Computed values

Within r²SCAN+rVV10, silicon (100) [Fd-3m] covered by palladium tetrafluoride (010) [Fdd2], coincidence cell 2 is found to have a work of separation of 5.54 J/m², a shortest distance across of 1.57 Å and an interface dipole of 5.10 eV.
Within r²SCAN+rVV10, Cu2CdSiTe4 (001) [I-42m] covered by barium zirconate (100) [Pm-3m] is found to have a work of separation of 0.823 J/m², a shortest distance across of 1.91 Å and an interface dipole of -0.452 eV.